V2Mo5Cr in Pbam | r²SCAN | unit cell volume (Z = 2): 233.6 Å³
Cu4Rh in I4/m | SevenNet-l3i5 (machine-learned potential) | volume of the unit cell: 124.3 Å³ | number of atoms in the cell: 10
Al2SSeTe in Cm | SevenNet-l3i5 (machine-learned potential) | unit-cell volume: 274.0 Å³ | number of formula units Z: 2 | volume per atom: 27.40 Å³
FeS in P4/nmm | LDA | volume of the unit cell: 59.94 Å³ | number of atoms in the cell: 4
rock-salt potassium fluoride | PET-OMAD-S (machine-learned potential) | unit cell volume: 149.7 Å³ | number of formula units Z: 4
Ba20Ta8O39 in C2 | r²SCAN | unit cell volume (134 atoms): 2271 Å³ | volume per atom: 16.95 Å³
WMo2 in Cmcm | PET-OMAD-S (machine-learned potential) | volume of the unit cell (12 atoms): 185.4 Å³ | volume per atom: 15.45 Å³
GaB3N4 in Imm2 | PET-OMAD-S+D3(BJ) (machine-learned potential) | volume of the conventional unit cell: 165.6 Å³ | number of formula units Z: 2
Pd6InBi in P4/mmm | r²SCAN | unit cell volume: 132.7 Å³ | number of formula units Z: 1
RbNa2BiTe3 in P213 | r2SCAN+rVV10 | conventional cell volume (28 atoms): 983.4 Å³
BaFeSO6 in P312 | PBEsol | unit cell volume: 111.7 Å³ | number of formula units Z: 1 | volume per atom: 12.41 Å³
Rb2AuP in Cmcm | PBE | volume of the conventional unit cell (16 atoms): 523.0 Å³
Ba4Sb6O19 in I41/amd | r²SCAN | cell volume V: 1768 Å³ | number of atoms in the cell: 116
InYZn in P-62m | r²SCAN | conventional cell volume: 199.7 Å³ | number of formula units Z: 3 | volume per atom: 22.19 Å³
SrZrN2 in R-3m | HSE06 | volume of the conventional unit cell (hexagonal axes): 173.2 Å³ | number of atoms in the cell: 12
AgLaTa2O7 in P4/mmm | MACE-MPA-0+D3(BJ) (machine-learned potential) | unit cell volume: 163.6 Å³ | number of atoms in the cell: 11
VWMoSi6 in Fmm2 | PBEsol | unit cell volume (36 atoms): 470.7 Å³
Mn5Ga in Cmmm | r²SCAN | volume of the unit cell (12 atoms): 176.3 Å³ | volume per atom: 14.69 Å³
NiAgAl4 in P4/mmm | LDA | volume of the unit cell: 96.22 Å³ | number of formula units Z: 1
Fe3GaB2 in P6/mmm | r²SCAN | cell volume: 64.26 Å³ | number of formula units Z: 1
Ti3Nb2AlRu6 in C2/m | HISS | cell volume: 345.8 Å³ | number of formula units Z: 2 | volume per atom: 14.41 Å³
Ba3Fe2O8 in C2 | r²SCAN | unit-cell volume (26 atoms): 403.3 Å³
TiNbC2 in R-3m | PBE | unit cell volume (hexagonal axes, 12 atoms): 128.6 Å³
V2GaB in P63/mmc | r²SCAN | cell volume (Z = 2): 98.72 Å³
LuSiO in R-3m | HSE06 | volume of the unit cell (hexagonal axes, 18 atoms): 294.3 Å³
KLuRuH6 in F-43m | PET-OMAD-S (machine-learned potential) | unit-cell volume: 362.8 Å³ | number of formula units Z: 4
C4H6Cl4N2Te in P-1 | r2SCAN+rVV10 | volume of the conventional unit cell: 526.0 Å³ | number of atoms in the cell: 34
MnPtNi2 in P4/mmm | r²SCAN | unit-cell volume (Z = 1): 50.18 Å³ | volume per atom: 12.55 Å³
rhombohedral lanthanum aluminum oxide | RPBE | unit cell volume (hexagonal axes, 30 atoms): 340.8 Å³
TlAsS2 in P21/c | PBE+D3 (remark: D3 may have made this false) | unit-cell volume (32 atoms): 859.8 Å³
potassium tetrafluoroaurate(III) (KAuF4) in P4/mcc | r²SCAN | cell volume V (12 atoms): 216.4 Å³ | volume per atom: 18.03 Å³
ZnIn2SnN4 in Pmm2 | PBEsol | unit cell volume (Z = 1): 116.1 Å³